DFT results

When tetragonal TmAu2 (I4/mmm) is calculated with BEEF-vdW, with its ensemble's spread, the E_form is -0.86 eV/atom.